DFT results

| compound | symmetry | method | remark | result |
|---|---|---|---|---|
| Sc4YN5 | I4/m, tetragonal | PET-MAD-S 1.6 (machine-learned potential) | - | volume of the conventional unit cell 239.8 Å³; number of formula units Z 2 |
| PbCd3S4 | Pm-3m, cubic | HSE06 | - | volume of the conventional unit cell (8 atoms) 175.0 Å³ |
| Pb3Na | Pm-3m, cubic | PBEsol | - | volume of the conventional unit cell (4 atoms) 114.1 Å³ |
| Pt5Fe | Cmmm, orthorhombic | HSE06 | - | volume of the conventional unit cell 178.4 Å³; number of atoms in the cell 12 |
| GaRuO4 | P21/c, monoclinic | PBEsol | doubtful | volume of the conventional unit cell 122.7 Å³; number of atoms in the cell 12; volume per atom 10.23 Å³ |
| chalcopyrite CuGaSe2 | I-42d | r2SCAN | - | volume of the conventional unit cell 349.5 Å³; number of formula units Z 4 |
| GaNi2Co | P4/mmm, tetragonal | OFR2 | - | volume of the conventional unit cell 44.28 Å³; number of formula units Z 1 |
| CsCl-type ZnLa | Pm-3m, cubic | r2SCAN | - | volume of the conventional unit cell (Z = 1) 52.87 Å³ |
| Co2La2I | P-6m2, hexagonal | MACE-MPA-0 (machine-learned potential) | - | volume of the conventional unit cell 130.0 Å³; number of atoms in the cell 5 |
| Ga3ZnFe4 | R-3m, rhombohedral | PBEsol | - | volume of the conventional unit cell (hexagonal axes, 24 atoms) 279.9 Å³ |
| AgTeO3 | C2/m | SCAN+rVV10 | - | volume of the conventional unit cell (Z = 4) 318.3 Å³; volume per atom 15.91 Å³ |
| InGeTe3 | P21/m | LDA | - | volume of the conventional unit cell 298.5 Å³; number of formula units Z 2; volume per atom 29.85 Å³ |
| rhombohedral bismuth ferrite | - | PBEsol0 | - | volume of the conventional unit cell (hexagonal axes, 30 atoms) 363.4 Å³; volume per atom 12.11 Å³ |
| In4Se3S | Pm | SevenNet-l3i5+D3(BJ) (machine-learned potential) | - | volume of the conventional unit cell 231.6 Å³; number of formula units Z 1 |
| BiIrS | P213, cubic | PET-OMAD-S (machine-learned potential) | - | volume of the conventional unit cell 230.4 Å³; number of atoms in the cell 12 |
| InNi4Ga3 | R-3m | PBEsol | - | volume of the conventional unit cell (hexagonal axes, 24 atoms) 305.8 Å³ |